Simulation summary

| Formula | Symmetry | System | Theory | Remark | Result |
|---|---|---|---|---|---|
| SnZnKTe3 | P21/m | - | r2SCAN+rVV10 | - | atomic volume 33.5 Å³ per atom |
| ZnBa2N2 | I4/mmm | La at the Ba position | DD-RSH-CAM | further charges may be stable | (0/+) level relative to the valence band maximum 1.65 eV; (0/+) level's depth below the conduction band minimum 0.01 eV |
| K2RbCs3As2 | P3m1 | - | r2SCAN+rVV10 shifted to the HSE06 gap | - | calculated absorption threshold measured from the band-gap energy 0.38 eV; photon energy at which the direct absorption coefficient reaches 10 μm⁻¹ 1.65 eV; α_direct at λ = 589 nm 40 per μm; ideal solar conversion efficiency of a 0.5 micron thick PV cell without phonon-assisted absorption 15.3 % |
| AlIr2Y2 | Immm | - | DFT (r2SCAN) | - | real part of the dielectric constant at a wavelength of 633 nm 0.21; imaginary relative permittivity (2nk) at 633 nm 12 |